1. tetragonal Th₂Au₃N₂ (I4/mmm, no. 139): DFT-r2SCAN net moment per formula unit 0.00 μB
2. trigonal MgRu₂O₆ (P-31m, no. 162): DFT-r2SCAN total magnetization per formula unit 0.00 μB
3. rhombohedral RbAuI₂ (R-3m, no. 166): DFT-PBE magnetic moment 0.00 μB/formula unit
4. Fe4Pd3Ni (I4/mmm): MGGAC total spin moment per formula unit 13.94 μB
5. rhombohedral CuTaO₃ (R-3c, no. 167): DFT-HSE06 total spin moment 0.00 μB/formula unit
6. tetragonal MgSnSb₂ (I-42d, no. 122): r2SCAN+rVV10 net magnetic moment 0.00 μB/formula unit
7. rhombohedral Rb₄MnCl₆ (R-3c, no. 167): r2SCAN+U+rVV10 (remark: the magnetic order is undecided) net magnetic moment 0.00 μB per formula unit
8. rhombohedral KBaYB₆O₁₂ (R3, no. 146): DFT-r2SCAN total spin moment 0.00 μB/formula unit
9. Sr2MnI6 (P-31m): rVV10 (remark: another spin order may be lower) total magnetization per formula unit 5.00 μB
10. MnGeTe4 (C2/m): DFT-HSE06 (remark: another spin order may be lower) magnetic moment per formula unit 2.69 μB
11. rhombohedral Ag₂FeTeO₆ (R-3, no. 148): r2SCAN+U total spin moment per formula unit 6.0 μB
12. Li3AlBr6 (R3): r2SCAN+rVV10 net magnetic moment 0.00 μB per formula unit